[HSE06] Sr2NiH4 (space group I4/mmm): unit-cell volume (Z = 2) = 202.3 Å³
[HSE06] La3InO (space group P4/mmm): unit-cell volume (5 atoms) = 130.8 Å³
[HISS] rhombohedral thallium lead iodide (space group No. 148): unit-cell volume (hexagonal axes, 30 atoms) = 1418 Å³
[r2SCAN] rhombohedral MgTi2Pd4Zn (space group No. 166): unit-cell volume (hexagonal axes) = 364.1 Å³, number of atoms in the cell = 24, volume per atom = 15.17 Å³
[r2SCAN] monoclinic La8IrSn2 (space group No. 12): unit-cell volume (22 atoms) = 706.2 Å³
[MS2] Ca2Ir3Si (space group R-3m): unit-cell volume (hexagonal axes, Z = 3) = 308.4 Å³
[PBE+D3] tetragonal silver indium diselenide: unit-cell volume = 444.0 Å³, number of formula units Z = 4
[PET-OMat-S (machine-learned potential)] orthorhombic Au2InAs (space group No. 31): unit-cell volume (Z = 2) = 169.9 Å³